Calculated properties

1. PbNi2F6 (No. 136): r2SCAN+U conventional cell volume (Z = 2) 245.0 Å³
2. AgScTeS (No. 24): r2SCAN cell volume V (16 atoms) 458.3 Å³